1. Mo2CuRh (space group I4/mmm), on the lattice of Mo2IrRh: HSE06 density of states within about 0.2 eV of the Fermi energy 0.857 states/eV per atom, ⟨vF⟩ 4.129 10⁵ m/s
2. Re5In (space group Cmmm): WC density of states within about 0.2 eV of the Fermi energy 0.991 states/eV per atom
3. RhPt2Al4(0001) (space group R-3m), 13.7-Å-thick slab: r²SCAN+SOC density of states within about 0.2 eV of the Fermi energy 0.129 states/eV per atom
4. LaAuGa6 (space group P4/mmm), +3% biaxial strain in the (001) plane: vdW-DF3-opt2 density of states within about 0.2 eV of the Fermi energy 0.304 states/eV per atom
5. Nb3W5 (space group Im-3m): SCAN density of states within about 0.2 eV of the Fermi energy 0.426 states/eV per atom
6. NaHf2Cl6 (space group P-31m): PBEsol density of states within about 0.2 eV of the Fermi energy 0.802 states/eV per atom
7. TiZnGa (space group P63/mmc): r²SCAN+D3(BJ)-ATM density of states within about 0.2 eV of the Fermi energy 0.434 states/eV per atom
8. body-centered cubic Pb: LDA density of states within about 0.2 eV of the Fermi energy 0.572 states/eV per atom, ⟨vF⟩ 13.38 10⁵ m/s
9. K2YRuO6 (space group Fm-3m): r²SCAN density of states within about 0.2 eV of the Fermi energy 0.432 states/eV per atom, polycrystalline shear modulus in the Voigt-Reuss-Hill approximation 72.22 GPa, isotropic Young's modulus in the Voigt–Reuss–Hill (VRH) scheme 183.0 GPa, C11 287.4 GPa, C12 52.84 GPa, C44 51.64 GPa
10. W3Ru (space group Pm-3m): SCAN density of states within about 0.2 eV of the Fermi energy 0.851 states/eV per atom, ⟨vF⟩ 6.402 10⁵ m/s
11. Zr2S (space group P63/mmc), at 10 GPa: HSE12s density of states within about 0.2 eV of the Fermi energy 0.310 states/eV per atom